Calculated properties

Within r2SCAN+rVV10, GeSb3 (R-3m) is found to have a unit cell volume (hexagonal axes, Z = 6) of 677.6 Å³ and a volume per atom of 28.23 Å³. HfZrN2 (No. 123) was studied in MS2, where its cell volume V equals 46.62 Å³ and its number of atoms in the cell equals 4. Ca2TiSnO6 (P4/mmm) was studied in PBE, where its unit-cell volume equals 125.7 Å³ and its number of formula units Z equals 1. Within r2SCAN+rVV10, C4H8Cl2CoO2 (No. 15) is found to have a unit-cell volume of 695.0 Å³ and a number of atoms in the cell of 68. Within LDA, Sr3Ga2O6 (No. 139) is found to have a unit cell volume (22 atoms) of 285.8 Å³. Within r²SCAN, cubic MoC (No. 225) is found to have a cell volume (8 atoms) of 82.82 Å³. Within HSE06, Y27SbN26 (Fm-3m) is found to have a cell volume (Z = 4) of 3257 Å³. Within PET-OMat-S (machine-learned potential), Nb2W2Mo (No. 8) is found to have a volume of the conventional unit cell (10 atoms) of 168.2 Å³ and a volume per atom of 16.82 Å³. Within rev-vdW-DF2, NbWMoRe (No. 216) is found to have a unit cell volume (Z = 4) of 254.6 Å³. Within r²SCAN, ScTiAs (No. 129) is found to have a conventional cell volume of 107.1 Å³, a number of formula units Z of 2 and a volume per atom of 17.85 Å³. Ti2CN (No. 141) was studied in r²SCAN, where its volume of the conventional unit cell (Z = 4) equals 156.6 Å³. Within PET-OMat-S (machine-learned potential), CoAgSn2 (No. 31) is found to have a conventional cell volume (Z = 2) of 161.1 Å³ and a volume per atom of 20.14 Å³. SrMnSbO6 (No. 149) was studied in r2SCAN+U, where its volume of the unit cell (9 atoms) equals 123.1 Å³ and its volume per atom equals 13.68 Å³. Within WC, PbSb2O6-type SrSb2O6 (No. 162) is found to have a unit cell volume of 133.5 Å³, a number of atoms in the cell of 9 and a volume per atom of 14.84 Å³. La2Ag4Ga3Al (No. 115) was studied in r²SCAN, where its unit cell volume (10 atoms) equals 211.6 Å³. NaSrTiBiO6 (F-43m) was studied in PBEsol, where its unit-cell volume (40 atoms) equals 514.9 Å³. Within r2SCAN+rVV10, RbO3 (No. 4) is found to have a unit cell volume (Z = 2) of 135.0 Å³. wurtzite BP (P63mc) was studied in PBEsol, where its unit-cell volume equals 46.25 Å³, its number of atoms in the cell equals 4 and its volume per atom equals 11.56 Å³. AlB5Sb6 (No. 187) was studied in PBE+D3(BJ), where its volume of the unit cell (Z = 1) equals 255.1 Å³. Within PET-MAD-S 1.6 (machine-learned potential), Li2In2SeS3 (No. 5) is found to have a volume of the conventional unit cell of 378.0 Å³ and a number of formula units Z of 2. ε-FeSi (P213) was studied in r²SCAN, where its cell volume V (Z = 4) equals 85.45 Å³ and its volume per atom equals 10.68 Å³. Within vdW-DF3-opt1, alpha-TiPt is found to have a cell volume of 60.93 Å³ and a number of atoms in the cell of 4. hcp Hf was studied in PBE, where its cell volume equals 45.10 Å³ and its number of atoms in the cell equals 2. Within PBEsol, SrAuGe3 (No. 107) is found to have a volume of the conventional unit cell of 212.5 Å³, a number of formula units Z of 2 and a volume per atom of 21.25 Å³.